DFT results

Calculations on hydrogen substituting for oxygen in glassy Zr–Si–O (16.7 at.% Zr, 16.7 at.% Si and 66.7 at.% O) (mean of the individual site values) with r2SCAN meta-GGA (remark: the same calculation in HSE06 failed its lab check; a learned potential made the glass) yield a transition level above valence band (+1/0) of 3.87 eV, a transition level above valence band (0/-1) of 3.82 eV and a transition level above valence band (+1/-1) of 3.84 eV.
With r2SCAN meta-GGA, we obtain for Ca6In5Bi (Cmmm) a states at the Fermi level per eV per atom of its element (Ca 3d) of 0.21, a states at the Fermi level per eV per atom of its element (In 5s) of 0.063, a states at the Fermi level per eV per atom of its element (In 5p) of 0.41, a states at the Fermi level per eV per atom of its element (Bi 6s) of 0.042 and a states at the Fermi level per eV per atom of its element (Bi 6p) of 0.21.